First-principles data

- RbLaTa2O7 (P4/mmm): DFT-r2SCAN electron density of states mass 1.4 m_e, effective density of conduction states at 300 K 4.1e+19 per cm³, distance to the next conduction band 0.04 eV, hole mass 3.0 m_e, hole density of states mass 6.5 m_e, effective density of valence states at 300 K 4.2e+20 per cm³
- barium niobium fluoride (BaNbF6) (C2/m, monoclinic): DFT-r2SCAN electron density of states mass 5.7 m_e, effective density of conduction states at 300 K 3.5e+20 per cm³, distance to the next conduction band of its spin 0.06 eV, distance to the conduction bottom of the other spin 0.44 eV, hole mass 39 m_e, hole density of states mass 18 m_e
- Cs2Fe(SO4)2·2H2O (P-1, triclinic): r2SCAN+U electron density of states mass 25 m_e, effective density of conduction states at 300 K 3.1e+21 per cm³, distance to the next conduction band of its spin 0.05 eV, hole density of states mass 26 m_e, effective density of valence states at 300 K 3.3e+21 per cm³, distance to the next valence band of its spin 1.26 eV
- SrCa7Mn5Ti3O24 (Cm, monoclinic): r2SCAN+U electron density of states mass 0.61 m_e, effective density of conduction states at 300 K 1.2e+19 per cm³, distance to the next conduction band of its spin 0.16 eV, distance to the conduction bottom of the other spin 0.23 eV, hole mass 1.8 m_e, hole density of states mass 2.2 m_e
- Rb2GeO2S (P-1, triclinic): DFT-r2SCAN electron density of states mass 0.42 m_e, effective density of conduction states at 300 K 6.9e+18 per cm³, distance to the next conduction band 1.70 eV, hole mass 8.0 m_e, hole density of states mass 8.7 m_e, effective density of valence states at 300 K 6.4e+20 per cm³
- Pb(N3)Cl (P21/m, monoclinic): DFT-r2SCAN electron density of states mass 2.4 m_e, effective density of conduction states at 300 K 9.5e+19 per cm³, distance to the next conduction band 0.00 eV, hole mass 0.96 m_e, hole density of states mass 2.8 m_e, effective density of valence states at 300 K 1.2e+20 per cm³
- C21H15FO2S (P21): r2SCAN+rVV10 electron density of states mass 5.3 m_e, effective density of conduction states at 300 K 3.1e+20 per cm³, distance to the next conduction band 0.01 eV, hole mass 4.1 m_e, hole density of states mass 4.4 m_e, effective density of valence states at 300 K 2.3e+20 per cm³
- Ca-Mg-Bi compound Ca2MgBi2 (Cmc21, orthorhombic): r2SCAN+rVV10 electron density of states mass 0.45 m_e, effective density of conduction states at 300 K 7.6e+18 per cm³, distance to the next conduction band 0.98 eV, hole mass 0.26 m_e, hole density of states mass 0.36 m_e, effective density of valence states at 300 K 5.3e+18 per cm³
- C2H6N4S (C2/c, monoclinic): r2SCAN+rVV10 electron density of states mass 3.1 m_e, effective density of conduction states at 300 K 1.4e+20 per cm³, distance to the next conduction band 0.03 eV, hole mass 11 m_e, hole density of states mass 15 m_e, effective density of valence states at 300 K 1.4e+21 per cm³
- Ba3ReO5Cl2 (Cmcm, orthorhombic): DFT-r2SCAN electron density of states mass 8.2 m_e, effective density of conduction states at 300 K 5.9e+20 per cm³, distance to the next conduction band of its spin 0.00 eV, hole mass 29 m_e, hole density of states mass 14 m_e, effective density of valence states at 300 K 1.3e+21 per cm³
- magnesium hafnium nitride (MgHfN2) (Pnma, orthorhombic): DFT-r2SCAN electron density of states mass 1.0 m_e, effective density of conduction states at 300 K 2.5e+19 per cm³, distance to the next conduction band 0.18 eV, hole mass 0.44 m_e, hole density of states mass 0.63 m_e, effective density of valence states at 300 K 1.3e+19 per cm³
- BaCaTi2O6 (Amm2): DFT-r2SCAN electron density of states mass 1.8 m_e, effective density of conduction states at 300 K 6.3e+19 per cm³, distance to the next conduction band 1.08 eV, hole mass 1.5 m_e, hole density of states mass 3.3 m_e, effective density of valence states at 300 K 1.5e+20 per cm³
- magnesium cadmium selenide (Mg2CdSe3) (Cc, monoclinic): r2SCAN+rVV10 electron density of states mass 0.20 m_e, effective density of conduction states at 300 K 2.2e+18 per cm³, distance to the next conduction band 1.39 eV, hole mass 1.2 m_e, hole density of states mass 3.0 m_e, effective density of valence states at 300 K 1.3e+20 per cm³
- bismuth palladium chloride (BiPdCl6) (C2/m, monoclinic): r2SCAN+rVV10 electron density of states mass 0.97 m_e, effective density of conduction states at 300 K 2.4e+19 per cm³, distance to the next conduction band of its spin 0.39 eV, hole mass 1.0 m_e, hole density of states mass 4.4 m_e, effective density of valence states at 300 K 2.3e+20 per cm³
- sodium aluminum sulfide (Na3AlS3) (P21/c, monoclinic): DFT-r2SCAN electron density of states mass 0.32 m_e, effective density of conduction states at 300 K 4.6e+18 per cm³, distance to the next conduction band 1.04 eV, hole mass 3.6 m_e, hole density of states mass 5.6 m_e, effective density of valence states at 300 K 3.3e+20 per cm³
- cesium lithium manganese sulfide (CsLiMnS2) (I-4m2, tetragonal): DFT-r2SCAN electron density of states mass 3.6 m_e, effective density of conduction states at 300 K 1.7e+20 per cm³, distance to the next conduction band of its spin 0.00 eV, hole mass 1.4 m_e, hole density of states mass 1.3 m_e, effective density of valence states at 300 K 3.6e+19 per cm³
- C11H10Br2O2 (P-1): r2SCAN+rVV10 electron density of states mass 6.4 m_e, effective density of conduction states at 300 K 4.1e+20 per cm³, distance to the next conduction band 0.10 eV, hole mass 9.8 m_e, hole density of states mass 9.3 m_e, effective density of valence states at 300 K 7.1e+20 per cm³
- C16H14CuIN2S3 (P-1): r2SCAN+rVV10 electron density of states mass 3.9 m_e, effective density of conduction states at 300 K 1.9e+20 per cm³, distance to the next conduction band 0.04 eV, hole mass 28 m_e, hole density of states mass 12 m_e, effective density of valence states at 300 K 1e+21 per cm³
- potassium barium bromide (K2BaBr6) (P-1, triclinic): r2SCAN+rVV10 electron density of states mass 8.5 m_e, effective density of conduction states at 300 K 6.2e+20 per cm³, distance to the next conduction band 2.22 eV, hole mass 4.2 m_e, hole density of states mass 8.0 m_e, effective density of valence states at 300 K 5.7e+20 per cm³
- cesium copper niobium sulfide (Cs2CuNbS4) (Fddd, orthorhombic): r2SCAN+rVV10 electron density of states mass 1.7 m_e, effective density of conduction states at 300 K 5.7e+19 per cm³, distance to the next conduction band 0.07 eV, hole mass 2.0 m_e, hole density of states mass 3.0 m_e, effective density of valence states at 300 K 1.3e+20 per cm³
- cobalt(III) fluoride (C2/m, monoclinic): r2SCAN+U+rVV10 electron density of states mass 37 m_e, effective density of conduction states at 300 K 5.7e+21 per cm³, distance to the next conduction band of its spin 0.04 eV, hole mass 16 m_e, hole mass within layers 17 m_e, hole density of states mass 21 m_e
- Sr4SbAsI2 (P2/m, monoclinic): r2SCAN+rVV10 electron density of states mass 0.84 m_e, effective density of conduction states at 300 K 1.9e+19 per cm³, distance to the next conduction band 0.01 eV, hole mass 1.1 m_e, hole density of states mass 1.9 m_e, effective density of valence states at 300 K 6.5e+19 per cm³
- lithium radium selenide (Li2RaSe2) (I4/mmm, tetragonal): DFT-r2SCAN electron density of states mass 1.2 m_e, effective density of conduction states at 300 K 3.4e+19 per cm³, distance to the next conduction band 0.32 eV, hole mass 0.86 m_e, hole density of states mass 1.1 m_e, effective density of valence states at 300 K 3e+19 per cm³
- ordered BeGe0.5Si0.5As2 (I-4, tetragonal): DFT-r2SCAN electron density of states mass 0.33 m_e, effective density of conduction states at 300 K 4.7e+18 per cm³, distance to the next conduction band 0.47 eV, hole mass 0.34 m_e, hole density of states mass 0.94 m_e, effective density of valence states at 300 K 2.3e+19 per cm³
- rubidium yttrium neptunium oxide (Rb4YNp3O12) (Im-3m, cubic): DFT-r2SCAN electron density of states mass 1.7 m_e, effective density of conduction states at 300 K 5.6e+19 per cm³, distance to the next conduction band of its spin 0.01 eV, distance to the conduction bottom of the other spin 0.25 eV, hole mass 11 m_e, hole density of states mass 6.9 m_e
- potassium tetrachloroiodate (I4/mcm, tetragonal): r2SCAN+rVV10 electron density of states mass 3.1 m_e, effective density of conduction states at 300 K 1.4e+20 per cm³, distance to the next conduction band 0.00 eV, hole mass 26 m_e, hole density of states mass 25 m_e, effective density of valence states at 300 K 3.2e+21 per cm³
- C14H14CdN4S2 (P21/c): r2SCAN+rVV10 electron density of states mass 6.1 m_e, effective density of conduction states at 300 K 3.8e+20 per cm³, distance to the next conduction band 0.00 eV, hole mass 18 m_e, hole density of states mass 13 m_e, effective density of valence states at 300 K 1.2e+21 per cm³
- KV2SbO8 (C2/m): DFT-r2SCAN electron density of states mass 9.2 m_e, effective density of conduction states at 300 K 7e+20 per cm³, distance to the next conduction band 0.59 eV, hole mass 3.0 m_e, hole density of states mass 5.1 m_e, effective density of valence states at 300 K 2.9e+20 per cm³
- rubidium lithium hydride (RbLi2H3) (I4/mmm, tetragonal): DFT-r2SCAN electron density of states mass 1.6 m_e, effective density of conduction states at 300 K 5.2e+19 per cm³, distance to the next conduction band 1.69 eV, hole mass 0.55 m_e, hole density of states mass 0.80 m_e, effective density of valence states at 300 K 1.8e+19 per cm³
- Rb2Mg3S4 (Ibam): r2SCAN+rVV10 electron density of states mass 0.31 m_e, effective density of conduction states at 300 K 4.3e+18 per cm³, distance to the next conduction band 0.39 eV, hole mass 1.9 m_e, hole density of states mass 3.9 m_e, effective density of valence states at 300 K 1.9e+20 per cm³
- Ag3SbO4 (P4122, tetragonal): DFT-r2SCAN electron density of states mass 0.40 m_e, effective density of conduction states at 300 K 6.3e+18 per cm³, distance to the next conduction band 2.04 eV, hole mass 3.1 m_e, hole density of states mass 4.5 m_e, effective density of valence states at 300 K 2.4e+20 per cm³
- manganese chloride (P-3m1, trigonal): r2SCAN+U+rVV10 electron density of states mass 6.5 m_e, effective density of conduction states at 300 K 4.2e+20 per cm³, distance to the next conduction band of its spin 0.90 eV, hole mass 2.9 m_e, hole density of states mass 5.9 m_e, effective density of valence states at 300 K 3.6e+20 per cm³